DFT results

With r2SCAN, we obtain for Li2TaNbO6 (P4mm) (remark: signs depend on the cell's orientation) a piezoelectric tensor component e15 of 1.40 C/m2, a piezoelectric tensor component e31 of 0.38 C/m2 and a piezoelectric tensor component e33 of 3.01 C/m2.
With r2SCAN, we obtain for SrZrSi2O7 (C2) (remark: signs depend on the cell's orientation) a piezoelectric tensor component e34 of -0.73 C/m2 and a piezoelectric tensor component e36 of -0.20 C/m2.
Calculations on SrAsO3 (P1) with r2SCAN (remark: signs depend on the cell's orientation) yield a piezoelectric tensor component e31 of 0.06 C/m2, a piezoelectric tensor component e32 of 0.18 C/m2, a piezoelectric tensor component e33 of -0.22 C/m2, a piezoelectric tensor component e34 of -0.25 C/m2, a piezoelectric tensor component e35 of -0.05 C/m2 and a piezoelectric tensor component e36 of 0.20 C/m2.
With r2SCAN, we obtain for Mg2SeS (P3m1) (remark: signs depend on the cell's orientation) a piezoelectric tensor component e15 of 0.17 C/m2, a piezoelectric tensor component e22 of -0.04 C/m2, a piezoelectric tensor component e31 of 0.22 C/m2 and a piezoelectric tensor component e33 of -0.54 C/m2.